{"formula": "Bi2PbS2Se2", "sg": "R-3m", "xc": "r2SCAN", "r2SCAN gap without the coupling [eV]": 0.68}
{"formula": "P6Ra3Si4", "sg": "P2_1/m", "xc": "r2SCAN+rVV10", "mean Bader charge (Ra) [e]": 1.42, "mean Bader charge (Si) [e]": 1.48, "mean Bader charge (P) [e]": -1.70}
{"formula": "As10Te3", "sg": "R-3m", "xc": "r2SCAN+rVV10", "remark": "metallic, and in good metals electrons carry most of the heat", "bulk over shear modulus": 1.60, "longitudinal sound speed [km/s]": 3.53, "transverse sound speed [km/s]": 2.06, "mean sound speed [km/s]": 2.29, "Debye temperature [K]": 236, "minimum lattice thermal conductivity [W/(m K)]": 0.51}
{"formula": "Fe3Al2Si3", "sg": "P-1", "case": "Ga on Si's site, site 2i at 0.46 0.59 0.65, in the growth that favours it most", "xc": "r2SCAN with HSE06 band edges", "remark": "further charges may be stable", "formation energy with Fermi level at valence band top (charge -1) [eV]": 0.53}